We ran r2SCAN + spin-orbit coupling on monoclinic Sr2CdO2Br2 (space group C2/m, monoclinic) and found that its spin-splitting energy ΔE (VB) is 0.00 meV, its valence-band spin-splitting coefficient α is 0.00 eV Å, its CB spin splitting is 0.00 meV and its spin-splitting coefficient α for conduction electrons is 0.00 eV Å.